Calculated properties

RPA@r2SCAN predicts that Sr<sub>2</sub>AlNbO<sub>6</sub> (space group #123) (P4/mmm ordering, 33% unlike pairs) has a ΔE vs. Fm-3m order of 62.59 meV/atom.